First-principles data

CeH2CP2O6 (C2/m), at 600 K by r2SCAN+U => κ_L along b 2.5 W m⁻¹ K⁻¹, lattice part of the thermal conductivity along c 2.5 W m⁻¹ K⁻¹
orthorhombic CoSn (#62) by r2SCAN meta-GGA => modulus of elasticity in shear 51.4 GPa, modulus of elasticity 132 GPa, Poisson's ratio σ 0.28, density ρ 8.70 g/cm3, inverse volume compressibility 92.9 GPa, universal elastic anisotropy (A_U) 3.5
rhombohedral Sr3WO6 (#148), La at the Sr position by r2SCAN with HSE06 band edges (remark: further charges may be stable) => zero-phonon line for hole capture in charge state 0 3.75 eV, reorganization energy for hole capture by the q = 0 defect 0.96 eV, ⟨ħω⟩ (h⁺ capture, initial q = 0) 77 meV, lower bound on the Huang–Rhys factor S for hole capture in charge state 0 12.4, classical barrier for nonradiative hole capture in charge state 0 2.02 eV, luminescence band maximum for radiative capture of a hole by the defect with charge 0 2.79 eV
hexagonal Lu2CoAl3 (#194) by r2SCAN meta-GGA => density of states at the Fermi level 0.42 per eV per atom
monoclinic Sr2Au2Al3 (#12) by r2SCAN meta-GGA => ε_2^inter(0.5 eV) 49, ε_2^inter(0.75 eV) 33, ε_2^inter(1 eV) 27, ε_2^inter(1.25 eV) 22, ε_2^inter(1.5 eV) 23, ε_2^inter(2 eV) 16
orthorhombic Sc5Ga2Bi2 (#64) by r2SCAN meta-GGA => Sc-3d N(E_F) per eV per Sc atom 0.55, Ga-4s N(E_F) per eV per Ga atom 0.007, Ga-4p N(E_F) per eV per Ga atom 0.090, Bi-6s N(E_F) per eV per Bi atom 0.003, Bi-6p N(E_F) per eV per Bi atom 0.022
tetragonal Pt6AlGe (#121) by r2SCAN meta-GGA => Pt-5d N(E_F) per eV per Pt atom 0.60, Al-3p N(E_F) per eV per Al atom 0.081, Ge-4s N(E_F) per eV per Ge atom 0.087, Ge-4p N(E_F) per eV per Ge atom 0.063
rhombohedral CsNa2SbCl6 (#146) by r2SCAN+rVV10 => size of the Sb NMR quadrupolar coupling C_Q 59.5 MHz, Sb NQR frequency ν_NQR (highest line) 17.8 MHz
triclinic C34H26 (#2) by r2SCAN+rVV10 => E_hull 163 meV per atom, E_coh 5.36 eV per atom, density ρ 1.29 g/cm3
hexagonal CdS(10-10)/Cu2HgSiSe4(010) by r2SCAN+rVV10 => separation work 0.820 J/m^2, shortest interatomic distance across the interface 2.25 Å, interfacial dipole 0.511 eV
triclinic In3AsTe6 (#2), start: r²SCAN by G0W0@r2SCAN => minimum over k of E_c(k) − E_v(k) in r2SCAN-based G0W0 1.03 eV, G₀W₀/r²SCAN gap difference E_g(direct) − E_g(fundamental) 0.20 eV
melt-quenched amorphous Ge44Si23Te20Se13 by r2SCAN+rVV10 (remark: a learned potential made the glass) => mean Z*_Ge 0.76 e, mean Z*_Se -1.81 e, mean Z*_Si 0.89 e, mean Z*_Te -1.62 e
orthorhombic Y3GaS6 (#36), antisite Ga on the Y sublattice, on the 8b lattice site at 0.18, 0.4, 0.09 by r2SCAN with HSE06 band edges => spectral width of the emission at T = 300 K (h⁺ capture, initial q = -1) 0.45 eV
tetragonal YZn2Ga2 (#139) by r2SCAN meta-GGA => compression modulus 88 GPa
Fm-3m HfO2(111) on Immm CsS(011) by r2SCAN+rVV10 => separation work 0.264 J/m^2, shortest interatomic distance across the interface 3.16 Å, interfacial dipole 0.656 eV
Y3TaO7(010)/LiC(011) by r2SCAN+rVV10 => separation work 0.797 J/m^2, shortest interatomic distance across the interface 1.77 Å, interfacial dipole 1.09 eV
orthorhombic BaBiO2I (#63), temperature: 300 K by r2SCAN meta-GGA => cubic force at classical thermal amplitudes (% of harmonic) 18, percent 4-phonon contribution to τ⁻¹ of heat-carrying phonons 10, percentage of lattice thermal conductivity from wave-like tunnelling 4
trigonal Cd5HgS2Te4 (#156) by Stillinger-Weber (force field) => compression modulus 47 GPa
Ti5Sb3P (P63/mcm) by r2SCAN meta-GGA => reflectivity at 450 nm 43 %, reflectivity at 550 nm 47 %, reflectivity at 633 nm 52 %, reflectivity at 650 nm 53 %
orthorhombic HfTiP (#62) by r2SCAN meta-GGA => average net Bader charge per Hf atom 1.20 e, average net Bader charge per Ti atom 0.89 e, average net Bader charge per P atom -2.09 e
orthorhombic Ag5PTe2Se4 (#38) by r2SCAN+rVV10 => 4d-projected electron count per Ag site in the occupied bands 9.8, mean energy of the filled silver 4d states measured from the Fermi level -4.25 eV, 3p-projected electron count per P site in the occupied bands 3.0, 5s-projected electron count per Te site in the occupied bands 1.9, mean energy of the filled tellurium 5s states measured from the Fermi level -11.58 eV, 5p-projected electron count per Te site in the occupied bands 4.5
orthorhombic Cd4Te3S (#25) by r2SCAN meta-GGA => n_a 2.676, refractive index for light polarized along the b axis 2.681, refractive index for light polarized along the c axis 2.662
rhombohedral HfNb2Co9 (#166) by r2SCAN meta-GGA => Fermi-level DOS including spin-orbit effects 1.11 per eV per atom, SOC-corrected cohesive energy 5.11 eV per atom
monoclinic La8AgSn2 (#12) by r2SCAN meta-GGA => free-carrier plasma energy without interband screening 1.94 eV, smallest eigenvalue of the unscreened plasma frequency tensor 1.50 eV, lowest bulk plasmon energy 11.52 eV, plasmonic quality factor −ε_1/ε_2 at 633 nm 0.26, solar absorptivity of the opaque material 39 %, daylight transmittance of a 10 nm film 26 %